Simulation summary

HfZr2S4Se2 (space group P-3m1, trigonal)
functional: PET-OMat-S+D3(BJ) (machine-learned potential)
minimum optical phonon frequency ω_min at the Γ point (imaginary modes negative): 24.26 cm^-1